Ti2AlN (P63/mmc) / DFT-r2SCAN / average frequency weighted by the Ti partial VDOS: 285 cm-1 / average frequency weighted by the Al partial VDOS: 254 cm-1 / average frequency weighted by the N partial VDOS: 554 cm-1
SnP2O6F2 (P-3) / r²SCAN+rVV10 / average frequency weighted by the Sn partial VDOS: 212 cm-1 / average frequency weighted by the P partial VDOS: 663 cm-1 / average frequency weighted by the O partial VDOS: 533 cm-1 / average frequency weighted by the F partial VDOS: 380 cm-1